Simulation summary

1. Mo$_{2}$TiSi$_{3}$ in Amm2, -1.5% uniaxial strain along [010]: r2SCAN V/N 14.1 Å³ per atom
2. CaCo$_{5}$As$_{3}$ in Cmcm: r2SCAN net magnetic moment μ 0.00 μB/atom
3. ZnMoO4 in P2/c: r2SCAN+rVV10 mass per unit volume 5.79 g/cm³, energy relative to competing phases -60 meV/atom, cohesive energy E$_{c}$ 5.21 eV per atom; vs experiment: ZnMoO4 (P-1): density = 4.34 g/cm³
4. barium hexafluoroarsenate in P1, As interstitial, in the growth that favours it most: r2SCAN+rVV10 with HSE06 band edges (remark: further charges may be stable) formation energy (E$_{F}$ = E$_{g}$/2) 1.53 eV
5. YPdAs in P6$_{3}$/mmc: r2SCAN main component V$_{zz}$ of the EFG tensor at Y 0.31 ×10²¹ V/m², η$_{Q}$(Y) 0.00, main component V$_{zz}$ of the EFG tensor at As -5.99 ×10²¹ V/m², η$_{Q}$(As) 0.00, magnitude of e²qQ/h at the As site 45.0 MHz, maximum arsenic nuclear quadrupole resonance (NQR) frequency 22.5 MHz
6. Sr3Fe3NbSi2O14 in P321: r2SCAN+U V/N 13.4 Å³ per atom
7. Hg3Zn3SeS3Te2 in Cm: r2SCAN computed band gap 0.39 eV
8. Y$_{3}$Zn$_{3}$In$_{2}$ in Cmcm: r2SCAN Drude plasma energy ħΩ_p 2.89 eV, r.m.s. Fermi speed 3.43 ×10⁵ m/s, λ × ρ$_{0}$ 22.0 ×10⁻¹⁶ Ω m², minimum plasma frequency 2.43 eV, maximum plasma frequency 3.34 eV, ρ × λ (best axis) 16.6 ×10⁻¹⁶ Ω m²
9. LaAl0.5Sc0.5O3/CaZrO3 on CaZrO3(001): a dielectric-dependent hybrid with spin–orbit coupling hole barrier from the first layer into the second layer 0.539 eV, computed bandgap of the first layer 6.223 eV, computed bandgap of the second layer 6.155 eV
10. PtGeSeS2 in C2/m, holes: HSE06 with spin–orbit coupling peak thermoelectric power factor per relaxation time at 300 K 3.8 ×10¹⁰ W/(m K² s), peak thermoelectric power factor per relaxation time at 600 K 9.0 ×10¹⁰ W/(m K² s), peak thermoelectric power factor per relaxation time at 900 K 14 ×10¹⁰ W/(m K² s)
11. (114)-oriented VCo$_{2}$B$_{4}$ surface in Immm, no spin: r2SCAN work function Φ 4.80 eV
12. neptunium(IV) fluoride in C2/c: r2SCAN+U hull distance 0.0 meV/atom, mass per unit volume 6.79 g/cm³; vs experiment: density = 6.8 g/cm³ (monoclinic, ZrF4 type)
13. Mo2Rh3Ag3 in Amm2: HSE06 computed band gap 0.00 eV
14. Ba$_{2}$MgCaSe$_{4}$ in P2/m: PBEsol lowest optical phonon frequency at Γ (imaginary shown as negative) 53.08 cm⁻¹, relative permittivity ε$_{r}$ (electronic contribution, averaged over directions) 6.177, polarization-averaged long-wavelength refractive index 2.485
15. a-ZnSnWO$_{x}$ (Zn:Sn:W = 53:34:13): r2SCAN+rVV10 (remark: a learned potential made the glass) electronic contribution to the dielectric constant 4.12, static dielectric constant (electronic + ionic) 14.5
16. Ba3SrPd2O6 in C2: PBEsol+DMFT largest local d moment surviving at long times in the paramagnet 0.031 μ_B, max. d-shell μ$_{inst}$ 0.832 μ_B
17. (010)-oriented SrNiIn$_{4}$ surface in Cmcm, terminated by half a layer of In over In: r2SCAN outward relaxation of surface In atoms relative to the slab center -0.24 Å
18. shcherbinaite (divanadium pentoxide), substitutional Co on the vanadium site: r2SCAN+rVV10 with HSE06 band edges (remark: further charges may be stable) number of unpaired electrons (q = +4) 2, number of unpaired electrons (q = +3) 1, number of unpaired electrons (q = +2) 4, number of unpaired electrons (q = 0) 2, number of unpaired electrons (q = -1) 5
19. Ga2GeO4 in Ama2: r2SCAN electron Fröhlich parameter α$_{e}$ 2.84, e⁻ polaron binding energy 169 meV, electron polaron effective mass 2.0 m0, effective longitudinal optical phonon frequency 57 meV
20. MgTiCu$_{4}$In$_{2}$ in P4/mmm: r2SCAN main component V$_{zz}$ of the EFG tensor at Mg 0.20 ×10²¹ V/m², η$_{Q}$(Mg) 0.00, magnitude of e²qQ/h at the Mg site 0.944 MHz, maximum magnesium nuclear quadrupole resonance (NQR) frequency 0.283 MHz, main component V$_{zz}$ of the EFG tensor at Ti -1.05 ×10²¹ V/m², η$_{Q}$(Ti) 0.00
21. B7As3Sb4 in R3, -3.6% biaxial strain in the (0001) plane: GLLB-SC electron band mass 0.34 m0
22. Mn$_{2}$ScTaO$_{6}$ in P2$_{1}$/c: r2SCAN+U closest Ta–O contact distance 1.98 Å, closest Sc–O contact distance 2.08 Å, closest Mn–O contact distance 2.12 Å
23. zinc-blende GeSi in F$\bar{4}$3m, substitutional Cr on the Ge site: r2SCAN with HSE06 band edges number of unpaired electrons (q = 0) 2, number of unpaired electrons (q = -1) 3
24. Ni$_{6}$AuZn$_{5}$ in P2/m: r2SCAN occupation n_3d per Ni atom 9.1, occupied Ni 3d band center relative to the Fermi level -1.58 eV, occupation n_5d per Au atom 9.7, occupied Au 5d band center relative to the Fermi level -5.26 eV, occupation n_3d per Zn atom 10, occupied Zn 3d band center relative to the Fermi level -7.37 eV